Calculated properties

r2SCAN + spin-orbit coupling predicts that the cesium lithium manganese chloride Cs2LiMnCl6 (space group C2/m) has a magnetic anisotropy constant of 0.23 MJ/m³, a magnetic anisotropy energy of 0.38 meV per magnetic atom and a spin magnetisation of 0.18 T.

r2SCAN + spin-orbit coupling predicts that the zinc aluminum chromium selenide Zn2AlCr3Se8 (space group R-3m) has a magnetic anisotropy constant of -0.089 MJ/m³ and a magnetic anisotropy energy of -0.054 meV per magnetic atom.

r2SCAN + spin-orbit coupling gives Ti4CrIn3 (space group P4/mmm) a magnetic anisotropy constant of -0.044 MJ/m³ and a magnetic anisotropy energy of -0.013 meV per magnetic atom.

r2SCAN + spin-orbit coupling gives the indium chromium telluride In2CrTe4 (space group P-3m1) a magnetic anisotropy constant of 0.37 MJ/m³, a magnetic anisotropy energy of 0.54 meV per magnetic atom and a spin magnetisation of 0.20 T.